First-principles data

SnO2 (I-42d) was studied in MACE-MPA-0 (machine-learned potential), where its volume of the unit cell (12 atoms) equals 275.3 Å³. Within PET-MAD-S 1.6 (machine-learned potential), trigonal N4Nb3Ru (P-3m1) is found to have a volume of the unit cell (8 atoms) of 84.75 Å³. Mn8Ge (I4/mmm) was studied in r²SCAN, where its volume of the unit cell equals 195.0 Å³ and its number of formula units Z equals 2. Within r2SCAN+U+rVV10, monoclinic BiCl6CuRb (C2) is found to have a volume of the unit cell (Z = 2) of 550.6 Å³. tetragonal CoTa2 (I4/mcm) was studied in SevenNet-0 (machine-learned potential), where its volume of the unit cell equals 187.3 Å³ and its number of formula units Z equals 4. monoclinic Ge3Si (C2/m) was studied in GGA-PBEsol, where its volume of the unit cell equals 354.9 Å³ and its number of formula units Z equals 4. Within r²SCAN, monoclinic AgMg6Pd3 (P2_1/m) is found to have a volume of the unit cell of 343.4 Å³ and a number of atoms in the cell of 20. Within rVV10, TaF3Br (C2/m) is found to have a volume of the unit cell of 390.2 Å³, a number of formula units Z of 4 and a volume per atom of 19.51 Å³. Within r²SCAN, triclinic Sc5Se4Te4 (P-1) is found to have a volume of the unit cell of 1083 Å³ and a number of atoms in the cell of 39. Within r²SCAN, baddeleyite-type NNbO (P2_1/c) is found to have a volume of the unit cell (12 atoms) of 128.6 Å³. Within optB88-vdW, SnSi5 (P3m1) is found to have a volume of the unit cell (6 atoms) of 136.9 Å³ and a volume per atom of 22.81 Å³. TaReB (Ima2) was studied in r²SCAN, where its volume of the unit cell (Z = 4) equals 149.8 Å³. Within r²SCAN, triclinic Mn8MoSc3 (P1) is found to have a volume of the unit cell (12 atoms) of 192.1 Å³. monoclinic Al2Cu2S2SeTe (Cm) was studied in GGA-PBEsol, where its volume of the unit cell equals 306.1 Å³, its number of formula units Z equals 2 and its volume per atom equals 19.13 Å³. triclinic GeO2Zr2 (P-1) was studied in r²SCAN, where its volume of the unit cell (Z = 16) equals 1240 Å³ and its volume per atom equals 15.50 Å³. Within DFT-LDA, trigonal S5Ta2TeW (P3m1) is found to have a volume of the unit cell (Z = 1) of 166.8 Å³.